Calculated properties

r2SCAN predicts that amorphous Si82Sr12Mg6 oxide (remark: a learned potential made the glass) has a theoretical gap with tail states of 4.527 eV.
HSE06 gives a-SrSiAlOx (Sr:Si:Al = 39:32:29) (remark: a learned potential made the glass) a theoretical gap with tail states of 5.211 eV.